Computed values

Formula, Symmetry, System, Functional, Remark, Result
ZnHfO3, "Amm2, No. 38", -, G0W0+BSE, -, electron–hole binding energy of the lowest direct excitonic state 0.762 eV; refractive index at λ = 589 nm from the Bethe–Salpeter equation 1.821
Ca2CuF6, "Cmce, No. 64", -, HSE, -, theoretical smallest valence-to-conduction band separation at the same k-point 5.74 eV
Li4ZnGa2, "R-3m, No. 166", -, "r²SCAN, Reuss's bound at 300 K", -, bulk modulus (Reuss bound) at 300 K calculated with r²SCAN 37.3 GPa
Gd7O12, "R-3, No. 148", 600 K, r²SCAN, "metallic, and in good metals electrons carry most of the heat; the lattice part leaves out scattering by electrons, so may be too high", lattice thermal conductivity along the a axis within a single 100 nm grain 1.6 W/mK; intragranular κ_lat along the b axis (grain size 100 nm) 1.6 W/mK; intragrain lattice thermal conductivity along c for a grain size of 100 nm 1.7 W/mK